DFT results

Nb$_{4}$Gd$_{3}$O$_{3}$ (space group Cm) | DFT (r2SCAN) | cell volume (Z = 16) 2878 Å³
Sc$_{3}$Li$_{2}$NaN$_{3}$Cl$_{3}$ (space group Cm) | DFT (r2SCAN) | cell volume (24 atoms) 358.7 Å³